First-principles data

Formula & Space group & Theory & Remark & Formation energy [eV/atom] & experiment \\
\hline
YLaK$_2$O$_4$ & C2/m, #12 & r²SCAN & - & -2.92 & - \\
KRbSe$_3$ & Cmc2$_1$, #36 & r²SCAN & - & -0.95 & - \\
HfMg$_2$SiO$_6$ & R3, #146 & r²SCAN & doubtful: it includes the strain energy of another functional's geometry & -3.21 & - \\
Pb$_2$CaP$_2$ & P$\bar{3}$m1, #164 & GGA-PBEsol & - & -0.48 & - \\
AuCuNa$_4$As$_2$ & C2/m, #12 & r²SCAN & - & -0.54 & - \\
ordered Mg$_{0.5}$Zn$_{0.5}$O & R3m, #160 & GGA-PBEsol & - & -2.09 & - \\
Sr3Mn3W2O12 & C2 & r²SCAN & - & -2.60 & - \\
Ti$_2$O$_7$C$_4$ & Cmmm, #65 & r²SCAN+rVV10 & - & -1.79 & - \\
MoO2Br2 & Fmm2 & optB86b-vdW & - & -1.36 & MoO2Br2 (phase not stated): formation enthalpy = -150.4 kcal/mol (298 K) \\
Cs2SnH2Cl4 & C2/m & r²SCAN & - & -1.34 & - \\
Al$_4$ZrC$_4$ & P$\bar{3}$m1, #164 & r²SCAN+rVV10 & - & -0.40 & - \\
PdAs$_2$H & Pmna, #53 & r²SCAN & - & -0.06 & - \\
Bi$_2$TlNa & I4/mmm, #139 & r²SCAN+rVV10 & - & -0.18 & - \\
Al$_2$ZnSc & P4/mmm, #123 & GGA-PBEsol & - & -0.44 & - \\
HgCa$_2$N & P$\bar{3}$m1, #164 & r²SCAN+rVV10 & - & -0.83 & - \\
barium disulfide & I4/mcm, #140 & r²SCAN+D3 & - & -1.68 & - \\
Ir$_4$GdB & Cmmm, #65 & r²SCAN & - & -0.58 & - \\
RhLaGeSi & Cmcm, #63 & r²SCAN & - & -1.00 & - \\
Fe$_3$CoO$_6$ & R3, #146 & r²SCAN+rVV10 & - & -1.60 & - \\
CaAl2Si2 & P-3m1 & GGA-PBEsol & - & -0.31 & - \\
Bi$_3$Cd$_2$Na$_3$ & Cmcm, #63 & r²SCAN+rVV10 & - & -0.29 & - \\
Mo$_3$ZnSe$_4$ & P1, #1 & r²SCAN & - & -0.58 & - \\
PdNiGeSi & Pm, #6 & r²SCAN & doubtful: it includes the strain energy of another functional's geometry & -0.36 & - \\
Al$_2$MoV$_3$N$_2$ & P3m1, #156 & GGA-PBEsol & - & -0.75 & - \\